DFT results

ordered MgIn0.5Ga0.5 (space group P4/mmm) / r²SCAN / field gradient Vzz (Mg): -0.14 ×10²¹ V/m² / field gradient's asymmetry (Mg): 0.56 / quadrupole coupling size (Mg): 0.654 MHz / highest NQR line (Mg): 0.186 MHz / field gradient Vzz (In): -4.89 ×10²¹ V/m² / field gradient's asymmetry (In): 0.00
Br2Cl4Cs2Ta (space group I4/mmm) / r2SCAN+rVV10 / field gradient Vzz (Cl): 7.35 ×10²¹ V/m² / field gradient's asymmetry (Cl): 0.33 / quadrupole coupling size (Cl): 14.5 MHz / highest NQR line (Cl): 7.39 MHz
C17H15N2O3P (space group P-1) / r2SCAN+rVV10 / field gradient Vzz (P): 3.47 ×10²¹ V/m² / field gradient's asymmetry (P): 0.19
orthorhombic AlCsH4 / r²SCAN / field gradient Vzz (Cs): -2.18 ×10²¹ V/m² / field gradient's asymmetry (Cs): 0.69 / quadrupole coupling size (Cs): 0.181 MHz / highest NQR line (Cs): 0.037 MHz / field gradient Vzz (Al): -0.51 ×10²¹ V/m² / field gradient's asymmetry (Al): 0.31
BaO8RuV2 (space group C2/m) / r²SCAN / field gradient Vzz (Ba): -14.8 ×10²¹ V/m² / field gradient's asymmetry (Ba): 0.21 / quadrupole coupling size (Ba): 84.5 MHz / highest NQR line (Ba): 42.6 MHz / field gradient Vzz (Ru): 16.3 ×10²¹ V/m² / field gradient's asymmetry (Ru): 0.19
ClO4STlZn (space group P21/c) / r²SCAN / field gradient Vzz (Tl): 5.24 ×10²¹ V/m² / field gradient's asymmetry (Tl): 0.56 / field gradient Vzz (Zn): -2.65 ×10²¹ V/m² / field gradient's asymmetry (Zn): 0.90 / quadrupole coupling size (Zn): 7.81 MHz / highest NQR line (Zn): 2.10 MHz
wurtzite-derived N3PZn2 / r²SCAN / field gradient Vzz (Zn): 4.75 ×10²¹ V/m² / field gradient's asymmetry (Zn): 0.37 / quadrupole coupling size (Zn): 14.0 MHz / highest NQR line (Zn): 4.09 MHz / field gradient Vzz (P): -4.79 ×10²¹ V/m² / field gradient's asymmetry (P): 0.66
Cu2Ga2Sc (space group Immm) / r²SCAN / field gradient Vzz (Sc): -2.85 ×10²¹ V/m² / field gradient's asymmetry (Sc): 0.04 / quadrupole coupling size (Sc): 15.2 MHz / highest NQR line (Sc): 3.25 MHz / field gradient Vzz (Cu): 1.79 ×10²¹ V/m² / field gradient's asymmetry (Cu): 0.26
F8H3Sb (space group P21) / r2SCAN+rVV10 / field gradient Vzz (Sb): 18.6 ×10²¹ V/m² / field gradient's asymmetry (Sb): 0.17 / quadrupole coupling size (Sb): 244 MHz / highest NQR line (Sb): 72.7 MHz
Ca4RhSr (space group Immm) / r²SCAN / field gradient Vzz (Sr): -1.65 ×10²¹ V/m² / field gradient's asymmetry (Sr): 0.45 / quadrupole coupling size (Sr): 12.2 MHz / highest NQR line (Sr): 2.00 MHz / field gradient Vzz (Rh): -8.27 ×10²¹ V/m² / field gradient's asymmetry (Rh): 0.70
Ag2BBaS4 (space group I-42m) / r²SCAN / field gradient Vzz (B): 0.19 ×10²¹ V/m² / field gradient's asymmetry (B): 0.00 / quadrupole coupling size (B): 0.184 MHz / highest NQR line (B): 0.092 MHz / field gradient Vzz (S): -11.8 ×10²¹ V/m² / field gradient's asymmetry (S): 0.13
K(HF)(H2PO4) (space group P21/c) / r²SCAN / field gradient Vzz (F): 15.1 ×10²¹ V/m² / field gradient's asymmetry (F): 0.08
Ca3MnO6Zn (space group R-3c) / r2SCAN+U / field gradient Vzz (O): 4.79 ×10²¹ V/m² / field gradient's asymmetry (O): 0.84 / quadrupole coupling size (O): 2.97 MHz / highest NQR line (O): 0.806 MHz
C3Sc3W (space group Cmcm) / r²SCAN / field gradient Vzz (W): -67.2 ×10²¹ V/m² / field gradient's asymmetry (W): 0.74
Ce2FHTe2 (space group P-6m2) / r²SCAN / field gradient Vzz (H): -0.30 ×10²¹ V/m² / field gradient's asymmetry (H): 0.01 / quadrupole coupling size (H): 0.021 MHz / highest NQR line (H): 0.016 MHz / field gradient Vzz (Te): 8.00 ×10²¹ V/m² / field gradient's asymmetry (Te): 0.00
Cl8CuGa2K (space group P-3) / r2SCAN+rVV10 / field gradient Vzz (K): -0.042 ×10²¹ V/m² / field gradient's asymmetry (K): 0.00 / quadrupole coupling size (K): 0.061 MHz / highest NQR line (K): 0.031 MHz / field gradient Vzz (Cu): -0.66 ×10²¹ V/m² / field gradient's asymmetry (Cu): 0.00